Compound & Symmetry & Method & Result \\
\hline
Ba2Ca2Bi3 intermetallic & C2/m, no. 12 & r²SCAN shifted to the HSE06 gap with spin–orbit coupling & refractive index at 589 nm in a direction 57° from the a axis 3.27; nb(589 nm) 3.66; refractive index (589 nm, 20° from c) 3.68 \\
potassium gold antimonide (K5AuSb2) & R-3m, no. 166 & GGA-PBEsol & lowest ω_opt(Γ) (< 0 if imaginary) 36.14 cm^-1 \\